Calculated properties

monoclinic Fe4Y2Ba6O15 (#13) | r2SCAN+U (remark: without LO-TO splitting) | highest zone-center phonon 778 cm-1